DFT results

C2 Hf3 Pb2 Zr1 [P3m1, #156] / r²SCAN / solar absorptance of a flat surface 44 % / plasmonic quality factor −ε1/ε2 at 450 nm 0.00 / reflectance at 450 nm 49 % / ΔR between polarizations at 450 nm 6 points
Cl2 Na1 Tl1 [Fd-3m, #227] / r2SCAN+rVV10 / calculated direct band gap 3.87 eV
BaPbF6 [P1] / r2SCAN+rVV10 / D_calc 6.34 g cm⁻³ / E_compound − E_competing phases 29 meV per atom / E_coh 4.31 eV per atom
Cs1 F4 Fe1 [P4/mbm, #127] / r2SCAN+rVV10 / D_calc 4.55 g cm⁻³ / E_compound − E_competing phases -14 meV per atom / E_coh 4.41 eV per atom
WS2 [P63/mmc], +1.6% biaxial strain in the (0001) plane, other dimensions held / PBE+D3(BJ) / static dielectric constant κ 12
Ga1 P1 [F-43m, #216], in the GaAs lattice / r²SCAN / calculated band gap 1.3 eV; vs observed: unstrained Ga1 P1 (F-43m): band gap 2.26 eV (approximate)
Be2(BO3)Br [R3] / r2SCAN+rVV10 / enthalpy of formation -2.5 eV per atom
Mn1 N4 Ta2 [Fd-3m, #227], double counting: following, kelvin: 600 / PBEsol+DMFT at 600 K, paramagnetic / DMFT-calculated electronic gap of the paramagnet 0.5 eV / maximum single-axis long-lived local moment of the paramagnetic phase from DMFT 4.7 μB / maximum instantaneous local moment along a single axis (DMFT) 4.69 μB
Li1 O4 Tc1 [C2/c, #15] / r²SCAN / net magnetic moment μ 0.0 μB per atom
Fe2 Pt1 Rh1 [I4/mmm, #139] / r2SCAN, from the Fermi surface / average plasma frequency ωp 4.45 eV
Ca1 Cl2 [Fm-3m, #225] / DFT-LDA / bulk modulus 50 GPa
Be6 F30 K7 Li6 P1 [R3, #146] / r2SCAN+rVV10 / enthalpy of formation -3.3 eV per atom
Cs2 Sn4 Zn1 [P2/c, #13] / GGA-PBE / D_calc 4.03 g cm⁻³ / E_compound − E_competing phases 20 meV per atom / E_coh 2.38 eV per atom
Be1 Ca1 Pt1 [P2_13, #198] / r²SCAN / net magnetic moment μ 0.0 μB per atom
LiOH·H2O [Cm, #8] / r2SCAN+rVV10 / enthalpy of formation -1.3 eV per atom; vs observed: LiOH(H2O) (C2/m): formation enthalpy -188.77 kcal/mol (single crystal, 298 K)
Cs1 Ga1 H4 [F-43m, #216] / r²SCAN / D_calc 2.80 g cm⁻³ / E_compound − E_competing phases 14 meV per atom / E_coh 2.41 eV per atom